First-principles data

Al2BiAs (I-42d) by r²SCAN+rVV10 → unit cell volume (Z = 4) 429.4 Å³
CoIr3 (Pm-3m) by MS-B86bl → unit cell volume (Z = 1) 52.39 Å³, volume per atom 13.10 Å³